r2SCAN+U gives NiSn2F6 (No. 15) a Néel temperature of 1.9 K, a mean-field ordering temperature of 3.1 K, a Θ_CW of -2.8 K, a magnon energy bandwidth of 0.89 meV, a maximum spin-wave velocity of 0.38 km s⁻¹ and a minimum spin-wave velocity of 0.17 km s⁻¹.
r2SCAN+U gives iron(II) selenate (No. 62) a Néel temperature of 34 K, a mean-field ordering temperature of 40 K, a Θ_CW of -36 K, a magnon energy bandwidth of 5.6 meV, a maximum spin-wave velocity of 2.8 km s⁻¹ and a minimum spin-wave velocity of 2.2 km s⁻¹.
r2SCAN+U gives Ba4Mn3O7(BO3) (No. 38) a Néel temperature of 101 K, a mean-field ordering temperature of 229 K, a Θ_CW of 72 K, a magnon energy bandwidth of 52 meV, a maximum spin-wave velocity of 5.3 km s⁻¹ and a minimum spin-wave velocity of 3.1 km s⁻¹.
r2SCAN+U gives TlNiAsO4 (R-3) a Néel temperature of 14 K, a mean-field ordering temperature of 31 K, a Θ_CW of -9.4 K, a magnon energy bandwidth of 9.9 meV and a maximum spin-wave velocity of 4.0 km s⁻¹.
r2SCAN+rVV10 gives MnC10O2N8H8 (No. 2) a Néel temperature of 23 K, a mean-field ordering temperature of 79 K, a Θ_CW of -79 K and a magnon energy bandwidth of 8.2 meV.
r2SCAN meta-GGA predicts that ZnMnGa4S8 (No. 81) has a Néel temperature of 12 K, a mean-field ordering temperature of 22 K, a Θ_CW of -31 K, a magnon energy bandwidth of 2.8 meV, a maximum spin-wave velocity of 2.2 km s⁻¹ and a minimum spin-wave velocity of 0.49 km s⁻¹.
r2SCAN+U gives Cr(SO4)F (No. 2) a Néel temperature of 16 K, a mean-field ordering temperature of 22 K, a Θ_CW of 5.1 K, a magnon energy bandwidth of 5.4 meV, a maximum spin-wave velocity of 1.3 km s⁻¹ and a minimum spin-wave velocity of 0.68 km s⁻¹.
r2SCAN meta-GGA gives Ca2FeN2 (No. 12) a Néel temperature of 105 K, a mean-field ordering temperature of 1290 K, a Θ_CW of -1280 K, a magnon energy bandwidth of 116 meV, a maximum spin-wave velocity of 33 km s⁻¹ and a minimum spin-wave velocity of 13 km s⁻¹.